First-principles data

r2SCAN predicts that CaNi4Sb2 (I4/mcm) has a volume of 16 Å³ per atom.
r2SCAN gives a (10-11)-oriented surface of La-Mg-Al compound LaMg<sub>2</sub>Al<sub>9</sub> (R-3m) (outermost layer Mg, subsurface Al) a work function of 3.5 eV.
r2SCAN gives mawsonite (Cu<sub>6</sub>Fe<sub>2</sub>SnS<sub>8</sub>) a magnetic moment of 0.0 μB per atom.
r²SCAN with spin-orbit coupling in second variation predicts that the gadolinium telluride Gd<sub>4</sub>Te<sub>7</sub> (P-4m2) has an orbital moment of the most magnetic atom in r2SCAN of 0.021 μB.